Task: estimate the r²SCAN+rVV10 result for SrCuBiAs (#129).
Answer: wavelength of the dip in reflectivity 470 nm and dip reflectivity R_dip 21 %

Q: What does r²SCAN give for Mg3AuAl3Si2 (#189)?
A: The wavelength of the dip in reflectivity is 510 nm and the dip reflectivity R_dip is 54 %.

Task: estimate the r²SCAN result for Sc4BiAsSe2 (P2/m).
Answer: wavelength of the dip in reflectivity 550 nm and dip reflectivity R_dip 34 %

Task: estimate the r²SCAN result for SrCuIn6 (#123).
Answer: wavelength of the dip in reflectivity 560 nm and dip reflectivity R_dip 64 %

Q: What does r²SCAN give for AgPd2Se4 (#227)?
A: The wavelength of the dip in reflectivity is 520 nm and the dip reflectivity R_dip is 47 %.

Task: estimate the r²SCAN result for CaLaAuSn (#216).
Answer: wavelength of the dip in reflectivity 690 nm and dip reflectivity R_dip 47 %

Q: What does r²SCAN give for MgPdZn2 (#59)?
A: The wavelength of the dip in reflectivity is 480 nm and the dip reflectivity R_dip is 49 %.

Task: estimate the r²SCAN result for CaMgAl3 (#119).
Answer: wavelength of the dip in reflectivity 520 nm and dip reflectivity R_dip 56 %

Q: What does r²SCAN give for BaSr2CaNi (#123)?
A: The wavelength of the dip in reflectivity is 600 nm and the dip reflectivity R_dip is 48 %.

Q: What does r²SCAN give for YPd6P4 (#187)?
A: The wavelength of the dip in reflectivity is 470 nm and the dip reflectivity R_dip is 36 %.

Q: What does r²SCAN give for Pd6GaSb2 (#189)?
A: The wavelength of the dip in reflectivity is 740 nm and the dip reflectivity R_dip is 56 %.

Q: What does r²SCAN give for HfInH (#187)?
A: The wavelength of the dip in reflectivity is 510 nm and the dip reflectivity R_dip is 42 %.

Task: estimate the r²SCAN result for Y6AsP2S3 (#12).
Answer: wavelength of the dip in reflectivity 640 nm and dip reflectivity R_dip 3 %

Task: estimate the r²SCAN result for Zr2Ru5InB2 (P4/mbm).
Answer: wavelength of the dip in reflectivity 740 nm and dip reflectivity R_dip 45 %

Task: estimate the r²SCAN result for Mn6FeRu (#65).
Answer: wavelength of the dip in reflectivity 720 nm and dip reflectivity R_dip 54 %

Q: What does r²SCAN give for BaMg2PdGa (P4/mmm)?
A: The wavelength of the dip in reflectivity is 740 nm and the dip reflectivity R_dip is 41 %.

Task: estimate the r²SCAN+rVV10 result for La5Sb3Br (#193).
Answer: wavelength of the dip in reflectivity 620 nm and dip reflectivity R_dip 26 %

Q: What does r²SCAN give for SrZnSi (#187)?
A: The wavelength of the dip in reflectivity is 460 nm and the dip reflectivity R_dip is 25 %.

Q: What does r²SCAN give for Rh8Pd (#139)?
A: The wavelength of the dip in reflectivity is 420 nm and the dip reflectivity R_dip is 76 %.

Task: estimate the r²SCAN result for MgTi2W (#123).
Answer: wavelength of the dip in reflectivity 440 nm and dip reflectivity R_dip 48 %

Task: estimate the r²SCAN result for Y2Ir3Ge (#194).
Answer: wavelength of the dip in reflectivity 610 nm and dip reflectivity R_dip 47 %

Task: estimate the r²SCAN result for Ti2RhGa2 (#127).
Answer: wavelength of the dip in reflectivity 720 nm and dip reflectivity R_dip 51 %

Q: What does r²SCAN give for Ca5AuPb4 (#123)?
A: The wavelength of the dip in reflectivity is 450 nm and the dip reflectivity R_dip is 36 %.

Q: What does r²SCAN give for Sc7Ir2S2 (#44)?
A: The wavelength of the dip in reflectivity is 440 nm and the dip reflectivity R_dip is 34 %.